| Crystal | Space group | Theory | Remark | Net moment [μB/formula unit] |
|---|---|---|---|---|
| trigonal Re₂CaO₈ | P-3m1, #164 | r2SCAN+rVV10 | - | 0.00 |
| orthorhombic Nb₆Ta₇Te₂₆ | Ama2, #40 | r2SCAN+rVV10 | the magnetic order is undecided | 4.96 |
| In31TiTe16S32 | P1 | r2SCAN+rVV10 | - | 0.00 |
| tetragonal GeMoO₄ | I4₁md, #109 | r2SCAN | - | 2.00 |
| orthorhombic AlCu₂Tm₆ | Immm, #71 | r2SCAN+rVV10 | 4f moments left out | 0.00 |
| monoclinic ReCuO₄ | P2₁/c, #14 | r2SCAN+U | - | 0.00 |
| tetragonal Lu₂PSe | P4/mmm, #123 | r2SCAN+rVV10 | - | 0.00 |
| monoclinic ZnY₄ | C2/m, #12 | r2SCAN | - | 0.00 |